Calculated properties

TaBO (P-3m1) / r²SCAN+rVV10 / cell volume V (Z = 2): 63.84 Å³
NiFeCaSi2 (I-4m2, no. 119) / MACE-MPA-0 (machine-learned potential) / volume of the conventional unit cell: 154.2 Å³ / number of formula units Z: 2
Pb3Ba2O8 (C2/m, no. 12) / r2SCAN / unit-cell volume: 461.8 Å³ / number of atoms in the cell: 26 / volume per atom: 17.76 Å³
In2AuPd11Sc2 (I4/mmm, no. 139) / PBEsol / conventional cell volume: 500.0 Å³ / number of atoms in the cell: 32
ordered Sr3Sn0.5Si0.5O (Fm-3m, no. 225) / r2SCAN / unit-cell volume: 1061 Å³ / number of atoms in the cell: 40
NaY11Zr3TcO24 (P1) / r2SCAN / unit-cell volume (Z = 1): 566.4 Å³
C38-type AlMnGe / PET-OMat-S (machine-learned potential) / unit cell volume (6 atoms): 89.16 Å³
AlP (Cmc21, no. 36) / HSE06 / cell volume V: 506.4 Å³ / number of formula units Z: 12
RhKSe2 (R3m, no. 160) / HISS+SOC / cell volume V (hexagonal axes): 272.6 Å³ / number of formula units Z: 3
T′-PdLa2O4 (I4/mmm, no. 139) / r2SCAN / unit-cell volume: 208.0 Å³ / number of atoms in the cell: 14
Ga2Ta3 (P4/mbm, no. 127) / r2SCAN / conventional cell volume (Z = 2): 164.2 Å³ / volume per atom: 16.42 Å³
P2Se (Cm, no. 8) / r²SCAN+rVV10 / cell volume: 299.9 Å³ / number of formula units Z: 4
RuRh2Ta (P4/mmm, no. 123) / optB88-vdW / unit cell volume (4 atoms): 59.17 Å³
Ir3YB (Cm, no. 8) / PBEsol / volume of the conventional unit cell: 892.8 Å³ / number of atoms in the cell: 60
MgCN2 (R-3m, no. 166) / r²SCAN+rVV10 / conventional cell volume (hexagonal axes, 12 atoms): 128.3 Å³
NaSnSi (P4/nmm) / PBEsol / cell volume V (6 atoms): 156.7 Å³ / volume per atom: 26.12 Å³
YBr3 (C2/m, no. 12) / MACE-MPA-0+D3(BJ) (machine-learned potential) / cell volume (Z = 4): 554.1 Å³
Ge3Si5 (Amm2) / r2SCAN / volume of the conventional unit cell: 335.8 Å³ / number of formula units Z: 2
GaIrNi (P3m1, no. 156) / r2SCAN / unit-cell volume (Z = 2): 77.04 Å³
NiAs-type MgSe (P63/mmc) / PBEsol / conventional cell volume: 81.37 Å³ / number of formula units Z: 2
NiK2As2 (Cmcm, no. 63) / r2SCAN / unit cell volume: 550.8 Å³ / number of formula units Z: 4 / volume per atom: 27.54 Å³
Ni2Ti2SiGe (P21/m, no. 11) / HSE06 / unit cell volume: 158.9 Å³ / number of formula units Z: 2 / volume per atom: 13.24 Å³
In3PtBa (I4mm, no. 107) / r2SCAN / volume of the unit cell (10 atoms): 270.1 Å³ / volume per atom: 27.01 Å³
EuCaN (R3m, no. 160) / r²SCAN+rVV10 / unit-cell volume (hexagonal axes): 216.3 Å³ / number of atoms in the cell: 9 / volume per atom: 24.03 Å³
LuO (P-3m1, no. 164) / r2SCAN / unit cell volume: 69.20 Å³ / number of atoms in the cell: 4 / volume per atom: 17.30 Å³
MoFeMgO4 (Imma, no. 74) / r²SCAN+U / unit cell volume: 315.0 Å³ / number of atoms in the cell: 28
PbMg2SiSb4 (I-4, no. 82) / PET-OMat-S (machine-learned potential) / unit cell volume: 546.3 Å³ / number of atoms in the cell: 16
Al3PtTaTi (Amm2, no. 38) / HSEsol / cell volume: 183.4 Å³ / number of formula units Z: 2
NiLu2Si6 (C2/m, no. 12) / r2SCAN / volume of the conventional unit cell (36 atoms): 596.5 Å³
ordered Zn0.25Cd0.75S0.25Se0.5Te0.25 (Amm2, no. 38) / PBEsol / unit cell volume (16 atoms): 432.0 Å³
CaCoO2 (P4/mmm) / MACE-MPA-0 (machine-learned potential) / conventional cell volume (4 atoms): 49.26 Å³
Al9Ir3Gd2 (Cmcm, no. 63) / PBE+U / volume of the conventional unit cell: 950.3 Å³ / number of formula units Z: 4